Simulation summary

At the r2SCAN with HSE06 band edges level, the V_Rb defect in In₅RbS₈ (C2/m) (under the most favorable growth conditions for the defect) (remark: further charges may be stable) shows a formation energy (charge 0, Fermi level at VBM) of 1.05 eV and a formation energy (charge -1, Fermi level at VBM) of 1.53 eV.

According to r2SCAN+rVV10 with HSE06 band edges, Zr on Tb's site in BaTb2S4 (Pnma) (site 4c at 0.08 0.25 0.9, in the growth that favours it most) (remark: further charges may be stable) has a formation energy (charge +1, Fermi level at VBM) of -1.94 eV, a formation energy (charge 0, Fermi level at VBM) of 0.33 eV and a formation energy (charge -1, Fermi level at VBM) of 3.58 eV.

At the r2SCAN with HSE06 band edges level, the Hᵢ defect in Cd₂HgO₃ (R3̄m) (Δμ from equilibrium with the host's decomposition products) shows a formation energy (charge 0, Fermi level at VBM) of 0.74 eV.

At the r2SCAN with HSE06 band edges level, the Gaᵢ defect in GaSc₃O₆ (R3̄) (under the most favorable growth conditions for the defect) (remark: further charges may be stable) shows a formation energy (charge +3, Fermi level at VBM) of -6.33 eV, a formation energy (charge +2, Fermi level at VBM) of -2.06 eV and a formation energy (charge +1, Fermi level at VBM) of 1.21 eV.

According to r2SCAN with HSE06 band edges, the O_N defect in Mo₂Sr₅N₇ (P1̄) (most favourable growth environment for this defect, position 2i, (x, y, z) = (0.47, 0.35, 0.42)) (remark: further charges may be stable) has a formation energy (charge 0, Fermi level at VBM) of 1.08 eV and a formation energy (charge -1, Fermi level at VBM) of 3.58 eV.

According to r2SCAN with HSE06 band edges, Cl on O's site in La2(SeO3)3 (Pnma) (site 4c at 0.16 0.25 0.07, in the growth that favours it most) has a formation energy (charge +1, Fermi level at VBM) of -0.96 eV, a formation energy (charge 0, Fermi level at VBM) of 0.82 eV and a formation energy (charge -1, Fermi level at VBM) of 3.43 eV.

According to r2SCAN with HSE06 band edges, the V_Zn defect in ZrZnBi₂O₆ (R3) (under the most favorable growth conditions for the defect) has a formation energy (charge -2, Fermi level at VBM) of 5.09 eV.

According to r2SCAN with HSE06 band edges, the V_Zn defect in ZnLa₂BaS₅ (I4/mcm) (under the most favorable growth conditions for the defect) has a formation energy (charge +2, Fermi level at VBM) of 0.11 eV, a formation energy (charge +1, Fermi level at VBM) of 0.95 eV, a formation energy (charge 0, Fermi level at VBM) of 1.23 eV and a formation energy (charge -2, Fermi level at VBM) of 2.89 eV.

According to r2SCAN with HSE06 band edges, the Ca_Ge defect in ordered CaGe₀.₅Si₀.₅N₂ (I4̄) (Δμ from equilibrium with the host's decomposition products) has a formation energy (charge -2, Fermi level at VBM) of 8.32 eV.

At the r2SCAN with HSE06 band edges level, the Ge_As defect in WZ GaAs (under the most favorable growth conditions for the defect) shows a formation energy (charge 0, Fermi level at VBM) of 0.68 eV and a formation energy (charge -1, Fermi level at VBM) of 0.72 eV.

According to r2SCAN with HSE06 band edges, the Hᵢ defect in BaP₁₀ (Cmc2₁) (under the most favorable growth conditions for the defect) has a formation energy (charge +1, Fermi level at VBM) of -0.20 eV and a formation energy (charge -1, Fermi level at VBM) of 3.02 eV.

At the r2SCAN with HSE06 band edges level, the N_Bi defect in antiperovskite BiCa₃N (under the most favorable growth conditions for the defect) shows a formation energy (charge 0, Fermi level at VBM) of 2.18 eV, a formation energy (charge -1, Fermi level at VBM) of 3.36 eV and a formation energy (charge -2, Fermi level at VBM) of 5.18 eV.

According to r2SCAN with HSE06 band edges, S vacancy in perovskite CaZrS3 (Pnma) (site 4c at 0.46 0.25 0.63, in the growth that favours it most) (remark: further charges may be stable) has a formation energy (charge +2, Fermi level at VBM) of -1.49 eV, a formation energy (charge +1, Fermi level at VBM) of 0.52 eV and a formation energy (charge 0, Fermi level at VBM) of 2.54 eV.

At the r2SCAN with HSE06 band edges level, interstitial H in Si(CN2)2 (Pn-3m) (in the growth that favours it most) (remark: The perfect crystal gains by a distortion that a defect or a carrier set off in another calculation, so it is probably unstable at 0 K, and these numbers are for the undistorted form) shows a formation energy (charge +1, Fermi level at VBM) of -0.63 eV, a formation energy (charge 0, Fermi level at VBM) of 1.90 eV and a formation energy (charge -1, Fermi level at VBM) of 4.53 eV.

At the r2SCAN with HSE06 band edges level, O vacancy in ZrO2 (P42/nmc) (in the growth that favours it most) (remark: further charges may be stable) shows a formation energy (charge +2, Fermi level at VBM) of -8.15 eV, a formation energy (charge +1, Fermi level at VBM) of -3.61 eV and a formation energy (charge 0, Fermi level at VBM) of 0.82 eV.

At the r2SCAN with HSE06 band edges level, the V_B defect in MgSrB₂O₅ (P2₁/c) (crystallographic site 4e at (0.18, 0.09, 0.43), synthesis conditions most favoring the defect) shows a formation energy (charge +2, Fermi level at VBM) of 1.81 eV, a formation energy (charge +1, Fermi level at VBM) of 2.31 eV, a formation energy (charge 0, Fermi level at VBM) of 4.05 eV, a formation energy (charge -1, Fermi level at VBM) of 6.65 eV, a formation energy (charge -2, Fermi level at VBM) of 10.35 eV and a formation energy (charge -3, Fermi level at VBM) of 14.15 eV.

According to r2SCAN with HSE06 band edges, the O_F defect in BiAgF₄ (P4/mmm) (under the most favorable growth conditions for the defect) (remark: further charges may be stable) has a formation energy (charge 0, Fermi level at VBM) of 1.47 eV and a formation energy (charge -1, Fermi level at VBM) of 3.16 eV.

At the r2SCAN with HSE06 band edges level, the K_Ba defect in Ba₃As₂O₈ (R3̄m) (Wyckoff 6c, x = 0, y = 0, z = 0.21, in the chemical potential limit that most favors the defect) (remark: further charges may be stable) shows a formation energy (charge +1, Fermi level at VBM) of 1.43 eV, a formation energy (charge 0, Fermi level at VBM) of 1.00 eV and a formation energy (charge -1, Fermi level at VBM) of 2.34 eV.

At the r2SCAN+rVV10 with HSE06 band edges level, interstitial S in WMoS4 (Amm2) (in the growth that favours it most) (remark: further charges may be stable) shows a formation energy (charge 0, Fermi level at VBM) of 2.92 eV.

At the r2SCAN with HSE06 band edges level, the Sr_Ag defect in Cr₂BiAgO₈ (I4̄) (Δμ from equilibrium with the host's decomposition products) (remark: further charges may be stable; By its imaginary polar vibration the perfect crystal would distort at 0 K, and these numbers are for the undistorted form) shows a formation energy (charge +1, Fermi level at VBM) of -1.49 eV.

At the r2SCAN with HSE06 band edges level, Sb on Ge's site in ilmenite-type ZnGeO3 (R-3) (in the growth that favours it most) (remark: further charges may be stable) shows a formation energy (charge +1, Fermi level at VBM) of -2.62 eV and a formation energy (charge -1, Fermi level at VBM) of 6.58 eV.

At the r2SCAN with HSE06 band edges level, the V_Sn defect in SnGa₄S₇ (Pc) (under the most favorable growth conditions for the defect) (remark: further charges may be stable) shows a formation energy (charge +2, Fermi level at VBM) of 1.12 eV, a formation energy (charge 0, Fermi level at VBM) of 2.25 eV, a formation energy (charge -1, Fermi level at VBM) of 2.69 eV and a formation energy (charge -2, Fermi level at VBM) of 3.94 eV.

At the r2SCAN with HSE06 band edges level, interstitial Cu in cristobalite-type BPO4 (I-4) (in the growth that favours it most) (remark: further charges may be stable) shows a formation energy (charge +2, Fermi level at VBM) of -4.19 eV, a formation energy (charge +1, Fermi level at VBM) of -2.13 eV, a formation energy (charge 0, Fermi level at VBM) of 5.14 eV and a formation energy (charge -1, Fermi level at VBM) of 11.88 eV.

At the r2SCAN+rVV10 with HSE06 band edges level, Mn on Mo's site in MoSeS (P-6m2) (site 1d at 1/3 2/3 0.5, in the growth that favours it most) shows a formation energy (charge 0, Fermi level at VBM) of 1.36 eV and a formation energy (charge -1, Fermi level at VBM) of 2.48 eV.